Calculated properties

Q: What does r2SCAN+rVV10 give for Rh3Te8 (space group R-3)?
A: The colour CIELAB (L*) is 76, the colour CIELAB (a*) is 1, the colour CIELAB (b*) is -3 and the colour CIELAB (C*) is 3.

Task: estimate the r2SCAN+rVV10 result for Ba5SnCl5 (space group C2/m).
Answer: colour CIELAB (L*) 49, colour CIELAB (a*) 0.00, colour CIELAB (b*) 7 and colour CIELAB (C*) 7

Task: estimate the DFT-r2SCAN result for YMg5Ag2 (space group Immm).
Answer: colour CIELAB (L*) 86, colour CIELAB (a*) 0.00, colour CIELAB (b*) 1 and colour CIELAB (C*) 1

Task: estimate the DFT-r2SCAN result for ScNiSn (space group Pnma).
Answer: colour CIELAB (L*) 74, colour CIELAB (a*) -1, colour CIELAB (b*) 2 and colour CIELAB (C*) 2

Task: estimate the DFT-r2SCAN result for La2Pd6Ga (space group R-3m).
Answer: colour CIELAB (L*) 77, colour CIELAB (a*) -2, colour CIELAB (b*) 0.00 and colour CIELAB (C*) 2

Task: estimate the DFT-r2SCAN result for Ho5NiPb3 (space group P6_3/mcm).
Answer: colour CIELAB (L*) 74, colour CIELAB (a*) 4, colour CIELAB (b*) -5 and colour CIELAB (C*) 6

Q: What does DFT-r2SCAN give for Y3Au2 (space group P4/mbm)?
A: The colour CIELAB (L*) is 83, the colour CIELAB (a*) is -2, the colour CIELAB (b*) is 8 and the colour CIELAB (C*) is 8.

Q: What does DFT-r2SCAN give for Nb2Au (space group Fmmm)?
A: The colour CIELAB (L*) is 82, the colour CIELAB (a*) is 2, the colour CIELAB (b*) is 2 and the colour CIELAB (C*) is 3.

Task: estimate the DFT-r2SCAN result for LaPt3Sn (space group P4mm).
Answer: colour CIELAB (L*) 79, colour CIELAB (a*) 2, colour CIELAB (b*) 6 and colour CIELAB (C*) 6

Task: estimate the DFT-r2SCAN result for Sr2AuZn2 (space group Amm2).
Answer: colour CIELAB (L*) 78, colour CIELAB (a*) 3, colour CIELAB (b*) 7 and colour CIELAB (C*) 8

Q: What does DFT-r2SCAN give for YScMg (space group I4mm)?
A: The colour CIELAB (L*) is 82, the colour CIELAB (a*) is -4, the colour CIELAB (b*) is 2 and the colour CIELAB (C*) is 5.

Task: estimate the DFT-r2SCAN result for scandium(II) oxide (space group Fm-3m).
Answer: colour CIELAB (L*) 96, colour CIELAB (a*) 0.00, colour CIELAB (b*) 4 and colour CIELAB (C*) 4

Q: What does DFT-r2SCAN give for SrAu2ZnGa2 (space group P-3m1)?
A: The colour CIELAB (L*) is 84, the colour CIELAB (a*) is -3, the colour CIELAB (b*) is 6 and the colour CIELAB (C*) is 6.

Task: estimate the DFT-r2SCAN result for Ce2RhN3 (space group Immm).
Answer: colour CIELAB (L*) 68, colour CIELAB (a*) 12, colour CIELAB (b*) 2 and colour CIELAB (C*) 12

Task: estimate the DFT-r2SCAN result for Fe7Ga (space group I4/mmm).
Answer: colour CIELAB (L*) 77, colour CIELAB (a*) 0.00, colour CIELAB (b*) 1 and colour CIELAB (C*) 1

Q: What does DFT-r2SCAN give for Li2Ca3Al (space group P-3m1)?
A: The colour CIELAB (L*) is 73, the colour CIELAB (a*) is 4, the colour CIELAB (b*) is -4 and the colour CIELAB (C*) is 5.

Q: What does DFT-r2SCAN give for Ti2Ir3Zn (space group P4/mmm)?
A: The colour CIELAB (L*) is 77, the colour CIELAB (a*) is -1, the colour CIELAB (b*) is 0.00 and the colour CIELAB (C*) is 1.

Q: What does DFT-r2SCAN give for SrNiPt (space group P6_3/mmc)?
A: The colour CIELAB (L*) is 74, the colour CIELAB (a*) is 1, the colour CIELAB (b*) is -2 and the colour CIELAB (C*) is 2.

Task: estimate the DFT-r2SCAN result for BaCu2GaSn (space group P4/nmm).
Answer: colour CIELAB (L*) 82, colour CIELAB (a*) -1, colour CIELAB (b*) 13 and colour CIELAB (C*) 13

Task: estimate the DFT-r2SCAN result for Sr12Au6In (space group Im-3).
Answer: colour CIELAB (L*) 80, colour CIELAB (a*) -9, colour CIELAB (b*) 18 and colour CIELAB (C*) 20

Task: estimate the DFT-r2SCAN result for Sc3Zn9Ga2 (space group Immm).
Answer: colour CIELAB (L*) 78, colour CIELAB (a*) 0.00, colour CIELAB (b*) 4 and colour CIELAB (C*) 4

Q: What does DFT-r2SCAN give for Pd2Au2Zn (space group C2/m)?
A: The colour CIELAB (L*) is 80, the colour CIELAB (a*) is 1, the colour CIELAB (b*) is 5 and the colour CIELAB (C*) is 5.

Task: estimate the r2SCAN+rVV10 result for LaCuBi2 (space group P4/nmm).
Answer: colour CIELAB (L*) 76, colour CIELAB (a*) 2, colour CIELAB (b*) -4 and colour CIELAB (C*) 5

Q: What does DFT-r2SCAN give for LaIrPN (space group P4/nmm)?
A: The colour CIELAB (L*) is 67, the colour CIELAB (a*) is 3, the colour CIELAB (b*) is 9 and the colour CIELAB (C*) is 9.

Q: What does DFT-r2SCAN give for Hf6ZrAl (space group Amm2)?
A: The colour CIELAB (L*) is 82, the colour CIELAB (a*) is -2, the colour CIELAB (b*) is 8 and the colour CIELAB (C*) is 9.

Q: What does DFT-r2SCAN give for La5Ru2Sb (space group I4/mcm)?
A: The colour CIELAB (L*) is 78, the colour CIELAB (a*) is -1, the colour CIELAB (b*) is 2 and the colour CIELAB (C*) is 2.

Q: What does DFT-r2SCAN give for Zr3NiO (space group Cmcm)?
A: The colour CIELAB (L*) is 78, the colour CIELAB (a*) is 2, the colour CIELAB (b*) is 5 and the colour CIELAB (C*) is 6.

Q: What does DFT-r2SCAN give for AgCd (space group Pm-3m)?
A: The colour CIELAB (L*) is 81, the colour CIELAB (a*) is 0.00, the colour CIELAB (b*) is -5 and the colour CIELAB (C*) is 5.

Q: What does r2SCAN+rVV10 give for InBi4 (space group C2/m)?
A: The colour CIELAB (L*) is 91, the colour CIELAB (a*) is 0.00, the colour CIELAB (b*) is 1 and the colour CIELAB (C*) is 1.

Task: estimate the DFT-r2SCAN result for CaPd3Sb (space group Imma).
Answer: colour CIELAB (L*) 80, colour CIELAB (a*) 0.00, colour CIELAB (b*) 5 and colour CIELAB (C*) 5

Task: estimate the DFT-r2SCAN result for Ti4CoRh (space group P4/mmm).
Answer: colour CIELAB (L*) 82, colour CIELAB (a*) -1, colour CIELAB (b*) 5 and colour CIELAB (C*) 5

Q: What does DFT-r2SCAN give for Ca3Pd (space group Pnma)?
A: The colour CIELAB (L*) is 86, the colour CIELAB (a*) is -3, the colour CIELAB (b*) is 14 and the colour CIELAB (C*) is 14.